RbCo4O8 (space group P-1); r2SCAN meta-GGA (remark: the magnetic order is undecided); magnetic moment 0.1 μB/formula unit
K4AgPu3O12 (space group C2/m); r2SCAN+U; magnetic moment 5.0 μB/formula unit
Nb3MoTe6OF23 (space group P1); r2SCAN+rVV10; magnetic moment 0.00 μB/formula unit
TiMnAl (space group Imma); r2SCAN meta-GGA; magnetic moment 1.68 μB/formula unit
Y2GaGe2 (space group Immm); r2SCAN meta-GGA; magnetic moment 0.00 μB/formula unit
Mn2Ni2PdCu (space group I4/mmm); N12 (remark: another spin order may be lower); magnetic moment 8.67 μB/formula unit
VTaNb2N4 (space group P4/mmm); DFT (PBE) (remark: another spin order may be lower); magnetic moment 0.89 μB/formula unit
Ni2(BO3)(CO3) (space group P2/c); r2SCAN meta-GGA; magnetic moment 3.0 μB/formula unit